Computed values

| compound | space group | theory | result |
|---|---|---|---|
| FePdAgAu | P4mm, #99 | DFT-r2SCAN | Fe magnetic moment 3.31 μB; Pd magnetic moment 0.26 μB; Au magnetic moment 0.03 μB |
| Li₄CeSc₃Se₈ | R3̄m, #166 | DFT-r2SCAN | Ce magnetic moment 0.99 μB |
| Mn₆VO₁₂ | R3̄, #148 | r2SCAN+U | Mn magnetic moment 3.32 μB; V magnetic moment 0.36 μB |
| V3FePd12 | P4/mmm | DFT-r2SCAN | Fe magnetic moment 3.62 μB |